Simulation summary

formula  space group  case  method  remark  result
Zn₀.₇₅Mn₀.₂₅V₂O₄  I4₁/a  random substitutional alloy  r2SCAN+U  -  mean absolute spin magnetic moment within Mn atomic spheres 4.01 μ_B; mean absolute spin magnetic moment within V atomic spheres 1.50 μ_B
RhAl₀.₂₅Mn₀.₇₅  Pm-3m  random substitutional alloy  r2SCAN meta-GGA  -  mean absolute spin magnetic moment within Rh atomic spheres 0.13 μ_B; mean absolute spin magnetic moment within Mn atomic spheres 3.90 μ_B
CuAl₀.₅Fe₀.₅S₂  I-42d  random substitutional alloy  r2SCAN meta-GGA  -  mean absolute spin magnetic moment within Fe atomic spheres 3.41 μ_B
NiMn₀.₂₅Cu₀.₇₅F₆  R-3  random substitutional alloy  r2SCAN+U  -  mean absolute spin magnetic moment within Ni atomic spheres 2.03 μ_B; mean absolute spin magnetic moment within Cu atomic spheres 1.16 μ_B; mean absolute spin magnetic moment within Mn atomic spheres 2.54 μ_B
CaV₀.₅Mn₀.₅O₃  Pnma  random substitutional alloy  r2SCAN+U  -  mean absolute spin magnetic moment within Mn atomic spheres 2.93 μ_B; mean absolute spin magnetic moment within V atomic spheres 0.33 μ_B
Sr2Co0.25Ca0.75WO6  P-1  random alloy  r2SCAN+U  -  mean absolute spin magnetic moment within Co atomic spheres 2.65 μ_B
Fe₀.₅Ta₀.₅B  Cmcm  random substitutional alloy  r2SCAN meta-GGA  -  mean absolute spin magnetic moment within Fe atomic spheres 2.43 μ_B
Bi₁.₉₁₇Cr₀.₀₈₃S₃  P1  random substitutional alloy  r2SCAN+rVV10  The cell didn't keep the structure that is given, since its atoms moved up to 1.2 Å from their sites, so its values are those of a distorted form  mean absolute spin magnetic moment within Cr atomic spheres 2.76 μ_B